Computed values

When Na1 Sb1 Te2 Zr2 (space group R-3m, #166) is calculated with HSE06, the cell volume (hexagonal axes, 18 atoms) is 486.3 Å³ and the volume per atom is 27.02 Å³.
We ran r2SCAN on Ti4Cu3 (space group I4/mmm) and found that its cell volume V is 205.0 Å³ and its number of formula units Z is 2.
When B1 LaAs is calculated with PBEsol, the unit-cell volume is 228.2 Å³ and the number of atoms in the cell is 8.
When Br4 K3 Na1 (space group Cmmm, #65) is calculated with MACE-MPA-0 (machine-learned potential), the unit cell volume is 563.1 Å³ and the number of formula units Z is 2.
When Hg7 Mg2 S6 Se4 Zn1 (space group C2, #5) is calculated with HSE06, the unit cell volume is 1042 Å³ and the number of formula units Z is 2.
When Ag1 Au1 Fr2 S2 (space group C2/m, #12) is calculated with r2SCAN (remark: doubtful: two programs disagree under PBEsol), the conventional cell volume (12 atoms) is 427.7 Å³.
We ran PBEsol on Ga1 Se4 V1 (space group Cmmm, #65) and found that its unit cell volume is 258.2 Å³, its number of atoms in the cell is 12 and its volume per atom is 21.51 Å³.
When PbSnO3 (space group R32) is calculated with PBEsol, the cell volume V (hexagonal axes, Z = 6) is 445.8 Å³.
We ran PET-OMAD-S (machine-learned potential) on CaCu2GaAl (space group I-4m2) and found that its unit cell volume is 172.3 Å³ and its number of formula units Z is 2.
We ran PBEsol+D3(BJ) on Te1 Zn1 (space group F-43m, #216) and found that its volume of the conventional unit cell (8 atoms) is 214.5 Å³.
When Al3 Co1 Pd2 Sc3 (space group P-62m, #189) is calculated with r2SCAN, the unit cell volume (Z = 1) is 151.6 Å³ and the volume per atom is 16.84 Å³.
When α-WO3 (space group P4/ncc, #130) is calculated with r2SCAN, the cell volume V (16 atoms) is 217.4 Å³.
When Au1 Fe1 Ga2 (space group P4/mmm, #123) is calculated with SevenNet-l3i5 (machine-learned potential), the unit-cell volume (4 atoms) is 57.51 Å³ and the volume per atom is 14.38 Å³.
We ran r2SCAN+D4 on guanajuatite (Bi2Se3) and found that its unit cell volume is 575.2 Å³ and its number of formula units Z is 4.
We ran r2SCAN+rVV10 on La4Sn2O (space group I4/mmm) and found that its volume of the unit cell (Z = 2) is 414.7 Å³.
When C14 HfAl2 is calculated with optB88-vdW, the unit cell volume is 206.6 Å³ and the number of atoms in the cell is 12.
We ran r2SCAN on W3Al2Si4 (space group C2) and found that its volume of the conventional unit cell (18 atoms) is 250.0 Å³.
We ran WC on Cu1 Hf1 Zr1 (space group I4mm, #107) and found that its cell volume (6 atoms) is 110.3 Å³.
When rutile VO2 is calculated with HSE06, the unit cell volume is 58.33 Å³, the number of formula units Z is 2 and the volume per atom is 9.721 Å³.
When Ce1 O6 Pt1 Ra2 (space group P-3m1, #164) is calculated with r2SCAN+U, the unit cell volume (Z = 3) is 480.6 Å³ and the volume per atom is 16.02 Å³.
We ran r2SCAN on Ca2 Fe1 Si2 (space group C2/m, #12) and found that its cell volume (20 atoms) is 413.0 Å³.
When Co1 Mn1 Ni1 Pd1 (space group Pmm2, #25) is calculated with MACE-MPA-0 (machine-learned potential), the cell volume V is 51.64 Å³, the number of atoms in the cell is 4 and the volume per atom is 12.91 Å³.
We ran PBEsol on Ge1 O2 (space group P1, #1) and found that its cell volume V is 234.5 Å³ and its number of atoms in the cell is 12.
We ran PBEsol on Pd1 Zr2 (space group C2/m, #12) (remark: doubtful: it relaxed to a cell whose proportions differ from the given one's by over 8%) and found that its conventional cell volume is 116.4 Å³ and its number of formula units Z is 2.